Al8Ge in I4/mmm, (110) surface, ending in half a plane of Al2Ge over 3 Al; r2SCAN meta-GGA; perpendicular relaxation of the outermost aluminum atoms away from the slab's central plane: -0.06 angstrom; perpendicular relaxation of the outermost germanium atoms away from the slab's central plane: -0.17 angstrom
AgIrPt4Al8 in P2/m; PET-OMat-S (machine-learned potential); lowest optical-branch frequency at the BZ center (negative for an imaginary mode): 72.46 cm⁻¹
TiSbSe3 in Pnma; r2SCAN+rVV10; density of states at the Fermi level: 0.12 per eV per atom
AgCl6Na2Tl3 in C2/m; r2SCAN+rVV10; EFG tensor eigenvalue Vzz for Na: 0.23 ×10²¹ V/m²; (Vxx − Vyy)/Vzz at the Na site: 0.01; magnitude of the Na quadrupole coupling constant: 0.577 MHz; frequency of the uppermost Na NQR line: 0.289 MHz; EFG tensor eigenvalue Vzz for Ag: 1.36 ×10²¹ V/m²; (Vxx − Vyy)/Vzz at the Ag site: 0.12
AgK2NaO2 in P-4m2; r2SCAN+D3(BJ)-ATM (remark: doubtful); relative permittivity εr (electronic contribution, averaged over directions): 3.897; directionally averaged long-wavelength refractive index: 1.974
Mo5Nb6Rh in Immm; DFT (PBEsol) (remark: without LO-TO splitting); maximum zone-center phonon frequency (no LO-TO splitting): 255 cm⁻¹
Ba3Br8Pb in I4/mmm; r2SCAN+rVV10; calculated minimum direct band gap with spin-orbit coupling: 3.25 eV
olivine FeO4P in Pnma, T = 300 K; r2SCAN+U; a-axis κph within one 100 nm crystallite: 4.8 W/(m·K); grain-interior phonon thermal conductivity parallel to b at 100 nm grain size: 5.5 W/(m·K); intragranular κ_lat along the c axis (grain size 100 nm): 5.1 W/(m·K)
ZrZn5 in P6/mmm; r2SCAN meta-GGA; average net Bader charge per Zr atom: 1.44 e; average net Bader charge per Zn atom: -0.29 e
Cu2NiPt in C2/m; r2SCAN meta-GGA; orbital-resolved DOS at EF for Ni 3d (eV⁻¹ per Ni atom): 0.85; orbital-resolved DOS at EF for Pt 5d (eV⁻¹ per Pt atom): 0.46; orbital-resolved DOS at EF for Cu 3d (eV⁻¹ per Cu atom): 0.11
MoFe2ZnN in P4/mmm; r2SCAN meta-GGA; plasma frequency: 3.51 eV; rms electron group velocity at EF: 3.35 ×10⁵ m/s; ρλ: 14.3 ×10⁻¹⁶ Ω m²; lowest plasma frequency ωp: 2.86 eV; largest principal value of ωp: 4.55 eV; product of bulk resistivity and mean free path (ρ0λ) along the optimal axis: 9.06 ×10⁻¹⁶ Ω m²
scheelite-type LuO4V in I4_1/a, Cr_Lu, growth conditions most conducive to defect formation; r2SCAN with HSE06 band edges; E_f(q = +3, EF = E_VBM): -0.97 eV; E_f(q = +2, EF = E_VBM): -0.29 eV; E_f(q = +1, EF = E_VBM): 0.54 eV; E_f(q = 0, EF = E_VBM): 1.51 eV; E_f(q = -1, EF = E_VBM): 4.89 eV; E_f(q = -2, EF = E_VBM): 9.17 eV
NiO2 in C2/m; r2SCAN with the gap of HSE06, with independent particles; extinction coefficient κ of the film at a wavelength of 365 nm: 2.28; n_film(365 nm): 3.72
SrAs2O6 in P-31m, at 600 K; r2SCAN meta-GGA; a-axis κph within one 100 nm crystallite: 6.6 W/(m·K); grain-interior phonon thermal conductivity parallel to b at 100 nm grain size: 6.6 W/(m·K); intragranular κ_lat along the c axis (grain size 100 nm): 2.4 W/(m·K)
C12H16Cl2N2Si in P-1; r2SCAN+rVV10; EFG tensor eigenvalue Vzz for N: -4.85 ×10²¹ V/m²; (Vxx − Vyy)/Vzz at the N site: 0.05; magnitude of the N quadrupole coupling constant: 2.39 MHz; frequency of the uppermost N NQR line: 1.82 MHz; EFG tensor eigenvalue Vzz for Si: -12.4 ×10²¹ V/m²; (Vxx − Vyy)/Vzz at the Si site: 0.23
BiPSSr4 in I4mm, pressurized to 2 GPa; HSEsol; calculated band gap: 1.11 eV